Computed values

r2SCAN meta-GGA gives Ca₄GeS₅ in I4 a theoretical density of 2.86 g/cm3 and a cohesive energy E_c of 4.68 eV per atom.

PBEsol with the dimer method gives a recoiling mercury atom in −2.5%-strained InP a barrier height for the return path of 0.358 eV.

r2SCAN meta-GGA predicts that tetragonal chalcocite (cuprous sulfide) has a theoretical density of 6.05 g/cm3, an E_hull (compound itself excluded from the hull) of 25 meV per atom and a cohesive energy E_c of 3.78 eV per atom. As measured, it has a density of 5.93 g/cm³ (tetragonal, quenched high-pressure form, specific gravity). As measured, Cu2S (phase not stated) has a cohesive energy of 3.55 eV per atom (heats of formation).

r2SCAN meta-GGA predicts that GeSi₂O₆ in P3₁ has a low-frequency dielectric constant of 5.0.

r2SCAN meta-GGA gives Ti2MoAu in Fm-3m a theoretical density of 10.09 g/cm3, a cohesive energy E_c of 4.90 eV per atom and an electronic DOS g(E_F) of 0.98 per eV per atom.

r2SCAN meta-GGA predicts that AgMnLi₂P₂ in P4̄m2 has a cell volume per atom of 16.4 Å³/atom.

PET-MAD-S 1.6 (machine-learned potential) gives MoSiAs in P4/nmm a lowest zone-center optical phonon frequency (negative if imaginary) of 146.8 cm-1.

r²SCAN+U predicts that rubidium metavanadate (RbVO₃) in P2₁/m (spin-paired calculation) has a theoretical density of 3.26 g/cm3.

GGA-PBE gives Ca2TiSnO6 in Pmm2 (at 8 GPa) (remark: doubtful) a reciprocal of the direction-averaged inverse hole effective mass of 1.496 m₀.

r²SCAN+U gives CaFeO₅As in C2/c a theoretical density of 4.28 g/cm3 and an E_hull (compound itself excluded from the hull) of 12 meV per atom.

HSE06 hybrid DFT predicts that titanium orthosilicate (TiSiO₄) in I4̄m2 (+2.4% uniaxial deformation along [110], cell otherwise fixed) has a calculated minimum direct band gap of 3.839 eV.

r²SCAN+U gives Mo₃Fe₂Ca₂O₉ in Cm a theoretical density of 5.61 g/cm3 and an E_hull (compound itself excluded from the hull) of 21 meV per atom.